Calculated properties

[rev-vdW-DF2] ordered Hf0.5Zr0.5S2 (P2/m, monoclinic), -2.4% biaxial strain in (001), no Poisson relaxation: E(ε) − E(0) = 8.585 meV/atom, average in-plane stress (σxx + σyy)/2 (tensile > 0) = -2.692 GPa
[DFT-r2SCAN] Rb2CdSnBr6 (R3, rhombohedral): ε∞ (isotropic average) = 4.053, directionally averaged long-wavelength refractive index = 2.013